Simulation summary

With r2SCAN+SOC, we obtain for a neutral Ga vacancy in Ti2Pd2InGa (space group P-6m2) (36-atom cell, from the pure elements) a defect formation energy of 1.26 eV.

Calculations on trigonal SrZnPdF6 (space group P312) with r2SCAN yield a vibrational free energy (50 K) of 42 meV/atom, a vibrational free energy (100 K) of 39 meV/atom, a vibrational free energy (200 K) of 24 meV/atom, a vibrational free energy (298 K) of -1 meV/atom, a vibrational free energy (600 K) of -117 meV/atom and a vibrational free energy (1000 K) of -330 meV/atom.